Computed values

formula; space group; method; Sr4PbTe5–Ba4PbTe5 mixing energy (I4/mmm endmembers as reference) [meV/atom]; orientationally averaged effective hole mass (harmonic average) [m_0]
Ba2Sr2PbTe5; Amm2; DFT-PBEsol; 15.04; 0.400